Computed values

Calculations on LuBiO₃ (R3c, no. 161) with r2SCAN meta-GGA yield a volume of the unit cell (hexagonal axes, 30 atoms) of 457.5 Å³.
Calculations on pyrite-type palladium diarsenide with GGA-PBE yield a volume of the unit cell of 224.4 Å³ and a number of atoms in the cell of 12.
Calculations on Ga3O4 (Fd-3m) with GGA-PBE yield a volume of the unit cell of 638.9 Å³ and a number of atoms in the cell of 56.
With r2SCAN meta-GGA, we obtain for Nb₆CS₂ (P2₁/c, no. 14) a volume of the unit cell of 275.9 Å³ and a number of formula units Z of 2.
Calculations on PtSe (P4₂/mmc, no. 131) with GGA-PBEsol yield a volume of the unit cell of 85.25 Å³ and a number of formula units Z of 2.
Calculations on LiNbFeSn (F4̄3m, no. 216) with MACE-MPA-0 (machine-learned potential) yield a volume of the unit cell of 227.0 Å³ and a number of atoms in the cell of 16.
With r2SCAN meta-GGA, we obtain for VAl₁₄ (P4₂/mnm, no. 136) a volume of the unit cell (30 atoms) of 475.5 Å³.
With HISS, we obtain for AlNi (R3̄m, no. 166) a volume of the unit cell (hexagonal axes) of 72.74 Å³ and a number of formula units Z of 3.
With r2SCAN+D4, we obtain for Sb₈Te₃ (R3̄m, no. 166) a volume of the unit cell (hexagonal axes, Z = 3) of 1049 Å³.
Calculations on monoclinic K₃NaCr₂O₈ with r2SCAN meta-GGA yield a volume of the unit cell of 878.1 Å³ and a number of formula units Z of 4.
Calculations on lithium aluminum bromide (I4̄, no. 82) with r2SCAN meta-GGA yield a volume of the unit cell (Z = 2) of 385.1 Å³.
Calculations on In₂Ga₂Sb₃As (R3m, no. 160) with r2SCAN meta-GGA yield a volume of the unit cell (hexagonal axes) of 728.2 Å³ and a number of atoms in the cell of 24.